{"compound": "cubic WV₄Zr", "space_group": "F4̄3m", "method": "PBEsol+DMFT", "electronic heat capacity coefficient γ [mJ/(mol K²)]": 30.768}
{"compound": "IrRhAl4", "system": "(010) film, about 7 Å thick (on the ordered crystal's own axes), with Pt for the outermost Al", "method": "PBEsol+DMFT", "electronic heat capacity coefficient γ [mJ/(mol K²)]": 12.180}
{"compound": "orthorhombic FeSmSb₃", "space_group": "Pbcm", "method": "r²SCAN", "energy above hull [meV/atom]": 54, "states at Fermi level [per eV per atom]": 0.38, "unenhanced Sommerfeld coefficient [mJ/(mol K²)]": 4.50, "density [g/cm³]": 7.79, "net moment without 4f moments [μB per formula unit]": 0.00}
{"compound": "tetragonal AlZnPt₂Ca", "space_group": "I4̄m2", "method": "r²SCAN", "energy above hull [meV/atom]": 35, "cohesive energy [eV/atom]": 4.63, "states at Fermi level [per eV per atom]": 0.35, "unenhanced Sommerfeld coefficient [mJ/(mol K²)]": 4.05, "density [g/cm³]": 9.34, "formation energy with spin-orbit coupling [eV/atom]": -0.902}
{"compound": "BaLaMn2S5", "space_group": "P4/mmm", "method": "r²SCAN", "energy above hull [meV/atom]": 19, "cohesive energy [eV/atom]": 4.77, "states at Fermi level [per eV per atom]": 0.09, "unenhanced Sommerfeld coefficient [mJ/(mol K²)]": 1.89, "density [g/cm³]": 4.38}
{"compound": "cubic AlMgF₆", "space_group": "Fm3̄m", "method": "r²SCAN", "isochoric heat capacity (50 K) [J/(mol K)]": 30.4, "isochoric heat capacity (100 K) [J/(mol K)]": 78.4, "isochoric heat capacity (200 K) [J/(mol K)]": 136.8, "isochoric heat capacity (298 K) [J/(mol K)]": 164.0, "isochoric heat capacity (600 K) [J/(mol K)]": 188.8, "isochoric heat capacity (1000 K) [J/(mol K)]": 195.2}
{"compound": "cubic Al₃Mn₂", "space_group": "P4₁32", "method": "r²SCAN", "energy above hull [meV/atom]": 92, "cohesive energy [eV/atom]": 3.65, "states at Fermi level [per eV per atom]": 0.42, "unenhanced Sommerfeld coefficient [mJ/(mol K²)]": 4.90, "density [g/cm³]": 4.54}
{"compound": "KCuCrSe2S", "space_group": "P21/m", "method": "r²SCAN", "energy above hull [meV/atom]": 18, "cohesive energy [eV/atom]": 3.58, "states at Fermi level [per eV per atom]": 0.28, "unenhanced Sommerfeld coefficient [mJ/(mol K²)]": 3.90, "density [g/cm³]": 4.34}
{"compound": "βII-FeLi₂SiO₄", "method": "r2SCAN+U", "vibrational entropy (50 K) [J/(mol K)]": 4.8, "vibrational entropy (100 K) [J/(mol K)]": 23.2, "vibrational entropy (200 K) [J/(mol K)]": 71.2, "vibrational entropy (298 K) [J/(mol K)]": 118.4, "vibrational entropy (600 K) [J/(mol K)]": 229.6, "vibrational entropy (1000 K) [J/(mol K)]": 324.8}
{"compound": "tetragonal GaPd₄Pt₄", "space_group": "I4/mmm", "method": "PBEsol+DMFT", "electronic heat capacity coefficient γ [mJ/(mol K²)]": 24.831}
{"compound": "SrCo2(AsO4)2", "space_group": "R-3", "method": "r2SCAN+U", "vibrational entropy (50 K) [J/(mol K)]": 26, "vibrational entropy (100 K) [J/(mol K)]": 79, "vibrational entropy (200 K) [J/(mol K)]": 187, "vibrational entropy (298 K) [J/(mol K)]": 276, "vibrational entropy (600 K) [J/(mol K)]": 467, "vibrational entropy (1000 K) [J/(mol K)]": 624}
{"compound": "tetragonal WMoTi₄P₄", "space_group": "P4/m", "method": "PBEsol+DMFT", "electronic heat capacity coefficient γ [mJ/(mol K²)]": 16.37}